First-principles data

PBEsol gives β-BaCu2S2 (remark: without LO-TO splitting) a highest Γ-point phonon frequency of 300 cm⁻¹.

PET-OMAD-S (machine-learned potential) gives tetragonal RhS2 (rhodium disulfide) in P4_2/mnm (remark: without LO-TO splitting) a highest Γ-point phonon frequency of 448 cm⁻¹.

PET-OMAD-S (machine-learned potential) predicts that tetragonal ordered In0.25Ga0.75Sb in P-4m2 (remark: without LO-TO splitting) has a highest Γ-point phonon frequency of 212 cm⁻¹.

PBEsol predicts that hcp lutetium (at 8 GPa) (remark: without LO-TO splitting) has a highest Γ-point phonon frequency of 147 cm⁻¹.